Simulation summary

r2SCAN+rVV10 run on bilayer VOBr2 (remark: this method failed a lab check: normal stiffness) finished: normal stiffness = 45.2 GPa/nm